Mn7CaO12 in Im-3 by r²SCAN+U => bare conduction-electron plasma energy Ep 2.84 eV, lowest volume plasmon energy Ep 9.94 eV, solar absorptance αs (opaque) 71 %, light transmittance τv of a 10 nm layer 76 %, average interband contribution to Im(ε) in the 800–2500 nm range 6.5
Sc2BaP2 in I4/mmm by r²SCAN+rVV10 => bare conduction-electron plasma energy Ep 1.58 eV, minimum principal-axis bare plasma energy ħω_p,min 0.96 eV, lowest volume plasmon energy Ep 13.33 eV, solar absorptance αs (opaque) 67 %, light transmittance τv of a 10 nm layer 57 %, hyperbolic bandwidth 0.00 eV
Y4CuAl3 in P4/mmm by DFT (r2SCAN) => bare conduction-electron plasma energy Ep 3.13 eV, minimum principal-axis bare plasma energy ħω_p,min 2.91 eV, lowest volume plasmon energy Ep 13.20 eV, solar absorptance αs (opaque) 44 %, light transmittance τv of a 10 nm layer 20 %, hyperbolic bandwidth 0.00 eV
CuRhBa2 in Amm2 by DFT (r2SCAN) => bare conduction-electron plasma energy Ep 1.84 eV, minimum principal-axis bare plasma energy ħω_p,min 1.32 eV, lowest volume plasmon energy Ep 7.11 eV, solar absorptance αs (opaque) 50 %, light transmittance τv of a 10 nm layer 31 %, hyperbolic bandwidth 0.00 eV
AlZr5 in Cmmm by DFT (r2SCAN) => bare conduction-electron plasma energy Ep 3.04 eV, minimum principal-axis bare plasma energy ħω_p,min 2.96 eV, lowest volume plasmon energy Ep 16.44 eV, negative of the ratio of the real to the imaginary part of the permittivity at 633 nm 0.23, solar absorptance αs (opaque) 37 %, light transmittance τv of a 10 nm layer 21 %
Al10Ru2Hf in Cmcm by DFT (r2SCAN) => bare conduction-electron plasma energy Ep 1.96 eV, minimum principal-axis bare plasma energy ħω_p,min 1.85 eV, lowest volume plasmon energy Ep 17.97 eV, solar absorptance αs (opaque) 43 %, light transmittance τv of a 10 nm layer 18 %, hyperbolic bandwidth 0.00 eV
Mg2Pt4CuSi3 in P-4m2 by DFT (r2SCAN) => bare conduction-electron plasma energy Ep 4.30 eV, minimum principal-axis bare plasma energy ħω_p,min 3.42 eV, lowest volume plasmon energy Ep 18.81 eV, negative of the ratio of the real to the imaginary part of the permittivity at 633 nm 0.61, solar absorptance αs (opaque) 35 %, light transmittance τv of a 10 nm layer 28 %
Ag6ZnIn2 in P42/mnm by DFT (r2SCAN) => bare conduction-electron plasma energy Ep 7.67 eV, lowest volume plasmon energy Ep 8.79 eV, negative of the ratio of the real to the imaginary part of the permittivity at 633 nm 1.6, solar absorptance αs (opaque) 18 %, light transmittance τv of a 10 nm layer 31 %, hyperbolic bandwidth 0.00 eV